Calculated properties

When the (100) surface of Mg4Sn3 (Immm) (4.9 Å film) is calculated with r²SCAN, the work function is 3.9 eV.
We ran r²SCAN on the (100) surface of ZrMn4Si2 (P42/mnm) and found that its work function is 3.9 eV.
We ran GGA-PBEsol on the AsIn3S2 (100) surface (#71) (slab thickness = 7.9 Å) (remark: doubtful) and found that its work function is 4.6 eV.
We ran r²SCAN on the (310) surface of KWO3 (Pm-3m) and found that its work function is 3.3 eV.